DFT results

| crystal | symmetry | case | method | remark | result |
|---|---|---|---|---|---|
| Rb2PuI2Cl4 | #12 | - | r²SCAN+rVV10 shifted to the HSE06 gap | - | calculated onset energy in excess of the band gap Eg 0.04 eV; threshold energy for direct absorption of 10 per micrometer 2.94 eV; coefficient of direct absorption for 589 nm light 2.8 per μm; ideal solar cell efficiency for a 0.5 μm thick absorber with direct absorption only 19.2 % |
| Sr3Ce2ZrAs6 | #12 | - | r²SCAN+rVV10 | - | average net Bader charge per Sr atom 1.41 e; average net Bader charge per Ce atom 1.66 e; average net Bader charge per Zr atom 1.85 e; average net Bader charge per As atom -1.57 e |
| TlDySe2 | R-3m | Pb on Tl's site, in the growth that favours it most | r²SCAN+rVV10 with HSE06 band edges | further charges may be stable | energy of formation for net charge +1 with the electron chemical potential at the VBM -0.12 eV; energy of formation for net charge 0 with the electron chemical potential at the VBM 1.09 eV |
| YFeCo | #74 | - | r²SCAN | - | bulk modulus B0 106 GPa |
| C2H6O2N4 | #14 | - | r²SCAN + spin-orbit coupling | - | valence-band spin splitting 0.00 meV; VB spin-splitting coefficient α 0.00 eV Å; spin splitting of the conduction band 0.00 meV; spin-splitting strength α in the conduction band 0.00 eV Å |
| stannite Cu2CdGeSe4 | I-42m | Cu vacancy | DD-RSH-CAM | - | acceptor ionization energy (0/-) 0.05 eV; trap depth Ec − Et (0/-) 1.16 eV |
| Bi2Cu2ZrO4Se2 | #139 | - | r²SCAN shifted to the HSE06 gap + spin-orbit coupling | - | long-wavelength limit of the optical refractive index n∞ 3.37; ion-clamped dielectric constant 11.4; refractive index at 589 nm 3.46; birefringence in the long-wavelength limit 0.029; birefringence Δn at 589 nm 0.812; threshold energy for direct absorption of 1 per micrometer 1.19 eV |
| TiS5 | #63 | - | r²SCAN+rVV10 | - | calculated monolayer band gap 0.00 eV |
| Cd4MnTe5 | #82 | - | Boltzmann equation in r²SCAN | - | ratio of coherence conductivity κc to total lattice thermal conductivity κL at 300 K (BTE with the r2SCAN functional) 2.06 %; mean phonon Γ/ω (r2SCAN, 300 K) 2.1 % |
| Ba2Sn2Sb2As | #12 | Sb-121 Moessbauer spectrometry | r²SCAN+rVV10 | - | isomer shift at Sb nuclei (InSb standard) -0.32 mm/s; antimony nuclear quadrupole coupling e²Qq 9.38 mm/s; Vzz at the Sb nucleus -21.4 ×10²¹ V/m²; Sb quadrupolar asymmetry parameter ηQ 0.35 |
| IrIn2 | Fddd | - | PBEsol + spin-orbit coupling | - | electrical resistivity along the a axis at 300 K 40 μΩ cm; b-axis resistivity at 300 K 61 μΩ cm; c-axis resistivity at 300 K 65 μΩ cm |
| YZrIn2 | #123 | - | r²SCAN | - | optical absorption per unit volume of a small spherical particle in water between 400 and 700 nm 14 μm²/μm³; optical absorption per unit volume of a small spherical particle in water between 700 and 1350 nm 6.7 μm²/μm³ |